r²SCAN+rVV10 run on Bi2Ca2Se5 in No. 164 finished: modulus of hydrostatic compression = 36.5 GPa
DFT-r2SCAN run on CuPd8 in No. 139 finished: modulus of hydrostatic compression = 180 GPa
DFT-r2SCAN run on Ga2O7Si2 in No. 12 finished: modulus of hydrostatic compression = 175 GPa